Simulation summary

DFT-r2SCAN predicts that NbIr4Al5 in P4/mmm has a reflection dip wavelength λ_dip of 440 nm and a reflectance R(λ_dip) of 42 %.
DFT-r2SCAN gives La4Pd12P in I4mm a lightness in the CIE L*a*b* color space of 73, an a* of 2, a CIELAB b* (+ yellow, − blue) of -3 and a chroma in the CIE L*a*b* colour space of 3.
r2SCAN+U predicts that Fe4O5F3 in P1 has an average Bader charge of Fe of 1.99 e, an average Bader charge of O of -1.13 e and an average Bader charge of F of -0.78 e.
DFT-HSE06 gives the (001) surface of CsBi2Br7 in P-1 (ending in Br over Br and Bi, from the bulk band edges) a surface ionization potential of 7.23 eV.
DFT-HSE06 gives Br3 Cs1 Mn1 in R3̄m, rhombohedral a size of the largest magnetic moment inside any manganese atomic sphere of 4.54 μB. In experiments on Br3 Cs1 Mn1 (CsNiCl3 type, P63/mmc), the ordered moment is 3.5 μB (for Mn, 4.5 K).
DFT-r2SCAN gives Pt4 Ru2 W1 in C2/m, monoclinic a principal EFG component Vzz at the W site of 5.90 ×10²¹ V/m², a principal EFG component Vzz at the Ru site of 1.89 ×10²¹ V/m², an electric field gradient asymmetry η at the ruthenium nucleus of 0.54, a Ru NQCC (absolute value) of 21.0 MHz and a frequency of the uppermost Ru NQR line of 6.00 MHz.
DFT-r2SCAN predicts that Ruddlesden-Popper Ca₄Ti₃O₁₀ has a bulk modulus B of 165 GPa.
r2SCAN+rVV10 shifted to the HSE06 gap predicts that Br9 Cs3 Ge2 Pb1 in P3̄m1, trigonal has a refractive index in the long-wavelength limit of 2.41, an ε∞ of 5.79, a n at 589 nm of 2.73, an optical birefringence (λ → ∞) of 0.004, a birefringence at a wavelength of 589 nm of 0.004 and an energy at which direct absorption first reaches 1 per micrometre of 1.31 eV.